At the DFT-r2SCAN level, La₂MgPt₂Zn₃ (Cm) shows a number of electrons in occupied 5d states per La atom of 2.6, a La 5d-band center vs. EF (occupied states) of -2.53 eV, a number of electrons in occupied 4f states per La atom of 0.2, a La 4f-band center vs. EF (occupied states) of -1.91 eV, a number of electrons in occupied 5d states per Pt atom of 9.2 and a Pt 5d-band center vs. EF (occupied states) of -3.56 eV. According to DFT-r2SCAN, LaAu₂ (P6/mmm) has a plasma energy ħω_p of 4.97 eV, a root mean square (RMS) electron velocity on the Fermi surface of 5.69 ×10⁵ m/s, an electrical resistivity times electron MFP of 12.3 ×10⁻¹⁶ Ω m², a lowest plasma frequency ωp of 4.23 eV, a max. plasma freq. of 5.30 eV and a ρλ product along the best axis of 10.9 ×10⁻¹⁶ Ω m². According to DFT-r2SCAN, Na₂Cr₂TiS₆ (C2/m) has a linear pressure coefficient of Eg of -15.4 meV/GPa, a computed band-gap deformation potential dE_g/d ln V of 0.75 eV, a computed derivative of the smallest direct gap with respect to ln V of 0.45 eV, a volume dependence of the magnetic moment, ∂ln m/∂ln V of 0.23 and a bulk modulus of 48.9 GPa. At the r2SCAN+rVV10 level, Cs₃TlU₂Te₆ (C2/m) shows a Tl 6s projected DOS at the Fermi level (states/eV per Tl atom) of 0.007, a Tl 6p projected DOS at the Fermi level (states/eV per Tl atom) of 0.002, a U 6d projected DOS at the Fermi level (states/eV per U atom) of 0.064, a U 5f projected DOS at the Fermi level (states/eV per U atom) of 0.86, a Te 5s projected DOS at the Fermi level (states/eV per Te atom) of 0.003 and a Te 5p projected DOS at the Fermi level (states/eV per Te atom) of 0.050. According to DFT-r2SCAN, NbV2Mo (P4/mmm) has a ρ × λ (worst axis) of 10.2 ×10⁻¹⁶ Ω m². At the DFT-HSE06 level, Ti₃SIBr₆ (P3m1) shows a computed Eg of 1.91 eV. According to DFT-r2SCAN, Y₆C₂PSe₃ (C2/m) has an incompressibility of 96 GPa. At the DFT-r2SCAN level, Zr₈O₂N₃ (C2/m) shows an ε2^inter(0.5 eV) of 46, an ε2^inter(0.75 eV) of 36, an ε2^inter(1 eV) of 29, an ε2^inter(1.25 eV) of 19, an ε2^inter(1.5 eV) of 20 and an ε2^inter(2 eV) of 16. At the DFT-HSE06 level, a (101̄0)-oriented surface of Zr₆SnBi₂ (P6̄2m) (t_film = 13.3 Å) shows a density of electronic states g(E) within roughly 0.2 eV on either side of the Fermi level of 0.642 states/eV per atom. According to r2SCAN+rVV10, C₈H₂₄FeN₂Se₁₀Sn₄ (I4̄) has an unsigned on-site spin magnetic moment (Fe, w/ SOC) of 3.35 Bohr magnetons and a total spin moment (SOC included) of 4.00 μB per formula unit. At the r2SCAN+SOC level, MnGaAlSe₄ (I4̄) shows a magneto-crystalline anisotropy energy density K_MCA of 0.022 MJ/m³ and a magnetocrystalline energy of 0.023 meV per magnetic atom. At the r2SCAN+rVV10 level, Cs2CeS2Br2 (I4/mmm) shows an occupied S 3p band centre relative to the VBM of -1.66 eV, a number of electrons in occupied 4p states per Br atom of 5.5 and an occupied Br 4p band centre relative to the VBM of -2.61 eV. At the DFT-r2SCAN level, CuMg₂GaSe₄ (I4̄2m) shows a lattice dilation term of the bandgap temperature coefficient at room temperature of -0.10 meV/K, a ΔEg from zero-point lattice expansion of -23 meV and a lattice-expansion term of the band-gap renormalisation at room temperature of -38 meV. According to DFT-HSE06, InAlN₂ (R3m) ((101̄0)-plane biaxial strain: -1.6%) has a computed minimum vertical band gap of 2.009 eV. Measurements on Al0.5In0.5N (alloy, wurtzite, P63mc) find an optical gap of 2.56 eV (film, sputtered on sapphire, degenerate n-type 10^20-10^21 cm-3, Burstein-Moss shifted). At the r2SCAN with HSE06 band edges level, S on O's site in BaTe2O6 (Cmcm) (site 4c at 0 0.73 0.25, in the growth that favours it most) (remark: further charges may be stable) shows a ΔHf (EF = E_VBM + Eg/2) of 4.91 eV. According to DFT-HSE06, SrLaTeSe (R3m) has a computed Eg of 0.00 eV.